Calculations on rhombohedral SrCu2Sn [R-3m] with GGA-PBEsol yield a unit cell volume (hexagonal axes, Z = 3) of 266.6 Å³.
With GGA-PBEsol, we obtain for rhombohedral Li4TaBiNbVO12 [R3] a volume of the unit cell (hexagonal axes, 60 atoms) of 624.9 Å³ and a volume per atom of 10.41 Å³.
With r²SCAN, we obtain for cubic Hf2RuPd [Fm-3m] a unit cell volume of 279.8 Å³, a number of atoms in the cell of 16 and a volume per atom of 17.49 Å³.
Calculations on rhombohedral In3GaPAs3 [R3m] with LDA yield a cell volume (hexagonal axes) of 611.8 Å³ and a number of formula units Z of 3.
Calculations on tetragonal Ni2CuAl [P4/mmm] with GGA-PBEsol yield a unit-cell volume (Z = 1) of 44.58 Å³.
Calculations on Cu3AgCd2Si2Se8 [C2] with PET-OMAD-S (machine-learned potential) yield a conventional cell volume of 723.6 Å³ and a number of formula units Z of 2.
Calculations on tetragonal MgZn2O3 [I-4m2] with rigid-ion Morse (force field) yield a volume of the conventional unit cell of 141.7 Å³ and a number of atoms in the cell of 12.
Calculations on monoclinic Li3Cd3Ag6Sn4 [Cm] with PET-MAD-S 1.6 (machine-learned potential) yield a volume of the unit cell of 620.4 Å³ and a number of atoms in the cell of 32.
Calculations on tetragonal LaB2C2 [P4/mbm] with GGA-PBEsol yield a volume of the unit cell (Z = 2) of 113.3 Å³.
Calculations on Rb3NaLi4S4 [P-43m] with LDA yield a volume of the conventional unit cell of 301.7 Å³ and a number of atoms in the cell of 12.
Calculations on triclinic Na2Ni3O5 [P-1] with r²SCAN+U yield a volume of the conventional unit cell of 192.8 Å³, a number of formula units Z of 2 and a volume per atom of 9.640 Å³.
Calculations on tetragonal ZnNbPt2 [P4/mmm] with HSE yield a conventional cell volume (4 atoms) of 60.51 Å³ and a volume per atom of 15.13 Å³.
Calculations on IrCo3Si4 [R3] with r²SCAN yield a unit-cell volume (hexagonal axes, 24 atoms) of 271.2 Å³.
With PET-MAD-S 1.6 (machine-learned potential), we obtain for 3R-CuInO2 a conventional cell volume (hexagonal axes) of 163.8 Å³ and a number of atoms in the cell of 12.
Calculations on hexagonal WRu3 [P63/mmc] with GGA-PBEsol yield a volume of the conventional unit cell of 111.1 Å³, a number of formula units Z of 2 and a volume per atom of 13.88 Å³.
With r²SCAN+rVV10, we obtain for tetragonal Sc2BeC2 [I4/mmm] a volume of the conventional unit cell of 126.1 Å³ and a number of atoms in the cell of 10.
With r²SCAN+rVV10, we obtain for orthorhombic CaRhBi [Pnma] a volume of the unit cell of 273.2 Å³, a number of atoms in the cell of 12 and a volume per atom of 22.77 Å³.
With r²SCAN, we obtain for SnTc2Br6 [P3] a unit cell volume (9 atoms) of 259.9 Å³.
Calculations on GeSi2N4 [P21/m] with PET-OMat-S (machine-learned potential) yield a volume of the conventional unit cell (14 atoms) of 158.0 Å³.
Calculations on LaAu2ZnGe2 [P-3m1] with GGA-PBEsol yield a volume of the unit cell (6 atoms) of 116.2 Å³.
Calculations on tetragonal Fe3Co4Si [I4/mmm] with HSE yield a volume of the conventional unit cell of 183.4 Å³, a number of atoms in the cell of 16 and a volume per atom of 11.46 Å³.
With r²SCAN+rVV10, we obtain for tetragonal V4S9Br4 [P4/nmm] a unit-cell volume (34 atoms) of 837.1 Å³ and a volume per atom of 24.62 Å³.
Calculations on Mg2Bi [P6/mmm] with LDA yield a volume of the unit cell of 76.37 Å³ and a number of formula units Z of 1.
Calculations on MnCoCuAl [P4mm] with PET-OMat-S (machine-learned potential) (remark: not the ground state) yield a unit-cell volume of 49.41 Å³ and a number of formula units Z of 1.
With r²SCAN, we obtain for rhombohedral ScGaF6 [R-3] a unit-cell volume (hexagonal axes) of 321.1 Å³, a number of atoms in the cell of 24 and a volume per atom of 13.38 Å³.
With r²SCAN+rVV10, we obtain for trigonal CaAg2S2 [P-3m1] a unit cell volume (Z = 1) of 102.2 Å³.
Calculations on triclinic PuO2(OH)2·H2O [P1] with r²SCAN+rVV10 yield a unit cell volume (Z = 2) of 231.4 Å³ and a volume per atom of 11.57 Å³.
With r²SCAN, we obtain for rhombohedral Cs2TiTe3O12 [R-3m] a cell volume (hexagonal axes) of 792.2 Å³, a number of atoms in the cell of 54 and a volume per atom of 14.67 Å³.
With r²SCAN, we obtain for orthorhombic Mn2Fe3CoB2 [Amm2] a conventional cell volume (Z = 2) of 159.8 Å³.
Calculations on Nb2SbO6 [C2/c] with r²SCAN yield a unit cell volume (36 atoms) of 465.5 Å³.
Calculations on Th2Ta4Al7 [R-3m] with r²SCAN yield a unit cell volume (hexagonal axes, Z = 3) of 725.8 Å³.
Calculations on rhombohedral KZn2(BO3)F2 [R32] with r²SCAN yield a cell volume (hexagonal axes, 27 atoms) of 348.8 Å³.